First-principles data

When Li₃Tl(NO₃)₄ (R32) is calculated with r2SCAN shifted to the HSE06 gap, the refractive index at 589 nm (E ⊥ c) is 1.92 and the refractive index nc at 589 nm is 1.55.
We ran r2SCAN shifted to the HSE06 gap on Rb₃Dy₂ErO₆ (C2/m) and found that its refractive index at 589 nm normal to the ab plane is 1.81, its refractive index at 589 nm for light polarized along a is 1.88 and its refractive index n along [010] at λ = 589 nm is 1.88.
When CsSr₂BiO₅ (Immm) is calculated with r2SCAN shifted to the HSE06 gap, the refractive index at 589 nm for light polarized along a is 1.99, the refractive index n along [010] at λ = 589 nm is 1.98 and the refractive index nc at 589 nm is 2.06.
When NaCoF₄ (P2₁/c) is calculated with r2SCAN+U shifted to the HSE06 gap, the refractive index nc at 589 nm is 1.52, the refractive index n along [010] at λ = 589 nm is 1.53 and the index of refraction for 589 nm light polarized perpendicular to the bc-plane is 1.62.
When PbBi2CdO6 (R3) is calculated with r2SCAN shifted to the HSE06 gap, the refractive index at 589 nm (E ⊥ c) is 2.53 and the refractive index nc at 589 nm is 2.42.
When PaHTe₂ (R3m) is calculated with r2SCAN+rVV10 shifted to the HSE06 gap, the refractive index at 589 nm (E ⊥ c) is 5.81 and the refractive index nc at 589 nm is 4.43.
When C₁₈H₁₆N₂S₂ (P2₁/c) is calculated with r2SCAN+rVV10 shifted to the HSE06 gap, the n(589 nm) at 44° from c is 1.68, the refractive index n along [010] at λ = 589 nm is 1.98 and the refractive index at 589 nm in a direction 41° from the a axis is 2.12.
When MgZrCl6 (P-31c) is calculated with r2SCAN+rVV10 shifted to the HSE06 gap, the refractive index at 589 nm (E ⊥ c) is 1.90 and the refractive index nc at 589 nm is 1.87.
When Rb₂WCl₆ (C2/m) is calculated with r2SCAN+U+rVV10 shifted to the HSE06 gap, the n(589 nm) at 61° from c is 1.98, the refractive index at 589 nm in a direction 26° from the a axis is 1.99 and the refractive index n along [010] at λ = 589 nm is 2.00.
We ran r2SCAN shifted to the HSE06 gap on Sr2Ag2AsP (P-6m2) and found that its refractive index at 589 nm (E ⊥ c) is 3.93 and its refractive index nc at 589 nm is 3.49.
We ran r2SCAN shifted to the HSE06 gap on LuFeH₅ (Cmcm) and found that its refractive index at 589 nm for light polarized along a is 2.58, its refractive index n along [010] at λ = 589 nm is 2.62 and its refractive index nc at 589 nm is 2.74.
We ran r2SCAN+rVV10 shifted to the HSE06 gap on Ga₂SbTe₄Cl₇ (P2₁/c) and found that its refractive index n along [010] at λ = 589 nm is 2.61, its n(589 nm) at 41° from c is 2.66 and its refractive index at 589 nm in a direction 15° from the a axis is 2.85.